SnZn₂S₄ (#121) by DFT-r2SCAN -> largest Pockels coefficient 4.00 pm/V, largest n3r 53.7 pm/V, largest n3r over the permittivity along the field 6.21 pm/V
Tl4Y3UTe8 (R-3m) by r²SCAN+rVV10 -> sizes of spin moments (with spin-orbit coupling, U) 2.59 μB
Ta2MoIr (P4/mmm), on the lattice of Ta2MoCo by PET-OMat-S (machine-learned potential) -> lowest optical phonon at the zone centre (negative if imaginary) 109.5 cm⁻¹
Ag₃P₂S₈ (#164) by r²SCAN+rVV10 -> plasma frequency 0.55 eV, rms Fermi velocity 1.24 ×10⁵ m/s, resistivity times mean free path 213 ×10⁻¹⁶ Ω m², lowest plasma frequency 0.52 eV, highest plasma frequency 0.60 eV, resistivity times mean free path along best axis 166 ×10⁻¹⁶ Ω m²
anti-Ruddlesden-Popper Sr₄P₂O by r²SCAN+rVV10 -> elastic constant (C11) 126 GPa, elastic constant (C12) 18.4 GPa, elastic constant (C13) 27.1 GPa, elastic constant (C33) 109 GPa, elastic constant (C44) 32.7 GPa, elastic constant (C66) 32.3 GPa
SrAu2F8 (I422), at 300 K by DFT-r2SCAN -> lattice thermal conductivity (a) 1.3 W/(m K), lattice thermal conductivity (b) 1.3 W/(m K), lattice thermal conductivity (c) 1.9 W/(m K)
In₂Al₂AsBi₃ (#160) by DFT-r2SCAN (remark: doubtful; metallic, and in good metals electrons carry most of the heat; the lattice part leaves out scattering by electrons, so may be too high) -> lattice thermal conductivity along the c axis at 300 K 3.546 W/(m K)
ordered Ge₀.₅Si₀.₅O₂ (#82) by DFT-r2SCAN -> density 2.97 g/cm³, energy above competing phases 52 meV/atom